- Ca<sub>3</sub>Zn<sub>11</sub> in Immm, no. 71: r²SCAN width of the photon-energy range with hyperbolic dispersion 0.00 eV, interband ε<sub>2</sub> averaged over 800–2500 nm 56